First-principles data

r2SCAN+rVV10 predicts that B$_5$Bi$_3$O$_{12}$ (space group Pnma, No. 62) has a Bi 6s orbital occupancy per atom of 1.8, a band center ε_6s − E$_{VBM}$ of occupied Bi states of -8.05 eV, a Bi 6p orbital occupancy per atom of 1.3, a band center ε_6p − E$_{VBM}$ of occupied Bi states of -3.63 eV, a B 2p orbital occupancy per atom of 1.1 and a band center ε_2p − E$_{VBM}$ of occupied B states of -5.65 eV.
DFT (r2SCAN) gives K-type europium pyrosilicate an O 2p orbital occupancy per atom of 5.0 and a band center ε_2p − E$_{VBM}$ of occupied O states of -2.65 eV.
DFT (r2SCAN) gives Cu$_2$Pd$_5$V (space group I4/mmm, No. 139) a V 3d orbital occupancy per atom of 3.6, an occupied V 3d band center relative to the Fermi level of -2.06 eV, a Pd 4d orbital occupancy per atom of 9.4, an occupied Pd 4d band center relative to the Fermi level of -2.99 eV, a Cu 3d orbital occupancy per atom of 9.8 and an occupied Cu 3d band center relative to the Fermi level of -2.24 eV.
DFT (r2SCAN) predicts that Hf5Ga3B (space group P63/mcm) has a Hf 5d orbital occupancy per atom of 3.0, an occupied Hf 5d band center relative to the Fermi level of -1.99 eV, a Ga 4s orbital occupancy per atom of 1.1, an occupied Ga 4s band center relative to the Fermi level of -6.49 eV, a Ga 4p orbital occupancy per atom of 2.4 and an occupied Ga 4p band center relative to the Fermi level of -2.15 eV.
DFT (r2SCAN) gives K$_2$Zn(H$_2$P$_2$O$_7$)$_2$·2H$_2$O (space group P$\bar{1}$, No. 2) a P 3p orbital occupancy per atom of 1.1, a band center ε_3p − E$_{VBM}$ of occupied P states of -5.23 eV, an O 2p orbital occupancy per atom of 5.1 and a band center ε_2p − E$_{VBM}$ of occupied O states of -2.91 eV.
DFT (r2SCAN) gives Au$_4$In$_3$Sr$_2$Zn (space group P$\bar{4}$m2, No. 115) an In 5p orbital occupancy per atom of 2.7 and an occupied In 5p band center relative to the Fermi level of -2.71 eV.
r2SCAN+rVV10 gives Br$_6$CaTh (space group Pmma, No. 51) a Th 6d orbital occupancy per atom of 2.1, a Th 5f orbital occupancy per atom of 0.6, a band center ε_5f − E$_{VBM}$ of occupied Th states of -2.04 eV, a Br 4p orbital occupancy per atom of 5.4 and a band center ε_4p − E$_{VBM}$ of occupied Br states of -2.02 eV.
r2SCAN+U predicts that Cs2U(BO3)2 (space group R-3m) has a Cs 5p orbital occupancy per atom of 5.9, a band center ε_5p − E$_{VBM}$ of occupied Cs states of -8.84 eV, a U 6d orbital occupancy per atom of 1.5, a band center ε_6d − E$_{VBM}$ of occupied U states of -5.41 eV, a U 5f orbital occupancy per atom of 2.7 and a band center ε_5f − E$_{VBM}$ of occupied U states of -1.09 eV.
DFT (r2SCAN) predicts that Tl2GaF8 (space group C2/m) has a Tl 6s orbital occupancy per atom of 0.9, an occupied Tl 6s band center relative to the Fermi level of -5.71 eV, a Tl 6p orbital occupancy per atom of 0.5, an occupied Tl 6p band center relative to the Fermi level of -5.78 eV, a Ga 4s orbital occupancy per atom of 0.4 and an occupied Ga 4s band center relative to the Fermi level of -8.32 eV.
DFT (r2SCAN) predicts that LaMgCoAl2 (space group P4/mmm) has an Al 3p orbital occupancy per atom of 2.2 and an occupied Al 3p band center relative to the Fermi level of -2.75 eV.
r2SCAN+rVV10 predicts that Ir$_2$La$_6$S$_3$Se (space group C2/m, No. 12) has a La 5d orbital occupancy per atom of 2.0, an occupied La 5d band center relative to the Fermi level of -3.11 eV, a La 4f orbital occupancy per atom of 0.2, an occupied La 4f band center relative to the Fermi level of -2.59 eV, an Ir 5d orbital occupancy per atom of 8.0 and an occupied Ir 5d band center relative to the Fermi level of -2.67 eV.
r2SCAN+rVV10 gives Rb7TeCl5 (space group Cmcm) a Cl 3p orbital occupancy per atom of 5.8 and a band center ε_3p − E$_{VBM}$ of occupied Cl states of -3.61 eV.
r2SCAN+U predicts that HKO$_7$Se$_2$V (space group P2$_1$/m, No. 11) has a K 3p orbital occupancy per atom of 6.0, a band center ε_3p − E$_{VBM}$ of occupied K states of -12.11 eV, a V 3d orbital occupancy per atom of 3.0, a band center ε_3d − E$_{VBM}$ of occupied V states of -3.13 eV, a H 1s orbital occupancy per atom of 0.3 and a band center ε_1s − E$_{VBM}$ of occupied H states of -7.66 eV.
DFT (r2SCAN) predicts that Y2InPb3 (space group Cmmm) has a Pb 6s orbital occupancy per atom of 1.6, an occupied Pb 6s band center relative to the Fermi level of -8.67 eV, a Pb 6p orbital occupancy per atom of 2.6 and an occupied Pb 6p band center relative to the Fermi level of -2.47 eV.
r2SCAN+rVV10 gives C7H11ClN2OS (space group C2) a C 2p orbital occupancy per atom of 2.7, a band center ε_2p − E$_{VBM}$ of occupied C states of -5.55 eV, a H 1s orbital occupancy per atom of 0.6, a band center ε_1s − E$_{VBM}$ of occupied H states of -5.80 eV, an O 2p orbital occupancy per atom of 4.8 and a band center ε_2p − E$_{VBM}$ of occupied O states of -3.53 eV.
DFT (r2SCAN) predicts that aluminium selenite (Al$_2$(SeO$_3$)$_3$) (space group P6$_3$/m, No. 176) has an Al 3p orbital occupancy per atom of 0.7, a band center ε_3p − E$_{VBM}$ of occupied Al states of -4.55 eV, a Se 4p orbital occupancy per atom of 2.1, a band center ε_4p − E$_{VBM}$ of occupied Se states of -4.66 eV, an O 2p orbital occupancy per atom of 5.0 and a band center ε_2p − E$_{VBM}$ of occupied O states of -2.61 eV.
DFT (r2SCAN) gives Ti2FeIr9 (space group P4/mmm) a Ti 3d orbital occupancy per atom of 2.8, an occupied Ti 3d band center relative to the Fermi level of -2.71 eV, a Fe 3d orbital occupancy per atom of 6.5, an occupied Fe 3d band center relative to the Fermi level of -3.61 eV, an Ir 5d orbital occupancy per atom of 7.9 and an occupied Ir 5d band center relative to the Fermi level of -3.41 eV.
r2SCAN+rVV10 gives C$_{16}$H$_{15}$N$_3$O$_5$ (space group P$\bar{1}$, No. 2) a N 2p orbital occupancy per atom of 3.1 and a band center ε_2p − E$_{VBM}$ of occupied N states of -5.48 eV.
DFT (r2SCAN) gives LaRh$_5$Y$_4$ (space group P4/mmm, No. 123) a La 5d orbital occupancy per atom of 2.2, an occupied La 5d band center relative to the Fermi level of -2.44 eV, a La 4f orbital occupancy per atom of 0.2, an occupied La 4f band center relative to the Fermi level of -1.88 eV, an Y 4d orbital occupancy per atom of 2.0 and an occupied Y 4d band center relative to the Fermi level of -2.49 eV.
DFT (r2SCAN) predicts that F$_5$KPd (space group C2/c, No. 15) has a K 3p orbital occupancy per atom of 6.0, a band center ε_3p − E$_{VBM}$ of occupied K states of -9.57 eV, a Pd 4d orbital occupancy per atom of 7.5, a band center ε_4d − E$_{VBM}$ of occupied Pd states of -3.51 eV, a F 2p orbital occupancy per atom of 5.5 and a band center ε_2p − E$_{VBM}$ of occupied F states of -2.53 eV.
DFT (r2SCAN) predicts that Ni$_2$Sc$_3$Sn$_4$ (space group C2/m, No. 12) has a Sc 3d orbital occupancy per atom of 1.9, an occupied Sc 3d band center relative to the Fermi level of -1.87 eV, a Ni 3d orbital occupancy per atom of 8.9, an occupied Ni 3d band center relative to the Fermi level of -1.95 eV, a Sn 5s orbital occupancy per atom of 1.4 and an occupied Sn 5s band center relative to the Fermi level of -7.85 eV.
r2SCAN+rVV10 gives GdSI (space group Pmmn) a Gd 5d orbital occupancy per atom of 1.8, a Gd 4f orbital occupancy per atom of 7.1, a band center ε_4f − E$_{VBM}$ of occupied Gd states of -4.11 eV, a S 3p orbital occupancy per atom of 4.7, a band center ε_3p − E$_{VBM}$ of occupied S states of -1.81 eV and an I 5p orbital occupancy per atom of 5.3.
r2SCAN+rVV10 predicts that Al$_2$BiInSe$_6$ (space group C2/c, No. 15) has a Bi 6s orbital occupancy per atom of 2.0, a band center ε_6s − E$_{VBM}$ of occupied Bi states of -10.15 eV, a Bi 6p orbital occupancy per atom of 2.3, an In 5s orbital occupancy per atom of 1.0, a band center ε_5s − E$_{VBM}$ of occupied In states of -6.14 eV and an In 5p orbital occupancy per atom of 1.6.
DFT (r2SCAN) predicts that CaF$_8$PbZn$_2$ (space group I$\bar{4}$, No. 82) has a Pb 6s orbital occupancy per atom of 1.9, a band center ε_6s − E$_{VBM}$ of occupied Pb states of -3.99 eV, a Pb 6p orbital occupancy per atom of 0.6, a band center ε_6p − E$_{VBM}$ of occupied Pb states of -3.61 eV, a Zn 3d orbital occupancy per atom of 9.9 and a band center ε_3d − E$_{VBM}$ of occupied Zn states of -3.57 eV.